Simulation summary

At the hybrid DFT (HSE06) level, RbNaMo3O10 [Pnma] shows a theoretical least direct gap of 4.46 eV and a theoretical band gap with spin-orbit coupling of 4.28 eV. According to r2SCAN+U, LaCu3Ga4O12 [Im-3] has a theoretical least direct gap of 1.70 eV. According to hybrid DFT (HSE06), SrAgNbO4 [Cccm] has a theoretical least direct gap of 2.47 eV and a density of 5.49 g/cm³. According to r2SCAN+U, TlSr2PuBr8 [P2/m] has a theoretical least direct gap of 1.79 eV and a theoretical band gap with spin-orbit coupling of 1.79 eV. According to hybrid DFT (HSE06), Cs2Cu2ZrS4 [C222] has a theoretical least direct gap of 3.26 eV and a theoretical band gap with spin-orbit coupling of 3.00 eV. At the hybrid DFT (HSE06) level, Be2AlPN4 [P-4m2] shows a theoretical least direct gap of 2.62 eV and a density of 3.26 g/cm³. According to hybrid DFT (HSE06), C14H11EuN2O11 [P-1] has a theoretical least direct gap of 2.87 eV. At the hybrid DFT (HSE06) level, C26H36N4O8Zn [P-1] shows a theoretical least direct gap of 4.32 eV and a theoretical band gap with spin-orbit coupling of 4.31 eV. At the hybrid DFT (HSE06) level, Ce3InS6 [P2_12_12] shows a theoretical least direct gap of 1.80 eV. At the hybrid DFT (HSE06) level, LaCoS3 [Pnma] shows a theoretical least direct gap of 0.79 eV and a theoretical band gap with spin-orbit coupling of 0.78 eV. At the hybrid DFT (HSE06) level, FeAl4O7 [Cmcm] shows a theoretical least direct gap of 3.15 eV. According to hybrid DFT (HSE06), TlHCl4 [C2/c] has a theoretical least direct gap of 3.56 eV, a theoretical band gap with spin-orbit coupling of 3.44 eV and a theoretical least direct gap with spin-orbit coupling of 3.57 eV.